DFT results

Calculations on BeCaKBr5 (C2/c) with r²SCAN+rVV10 shifted to the HSE06 gap yield a refractive index at 589 nm for light polarized almost perpendicular to the bc plane of 1.75, a refractive index at 589 nm at 4° to the c axis of 1.77 and a refractive index at 589 nm for light polarized along b of 1.77.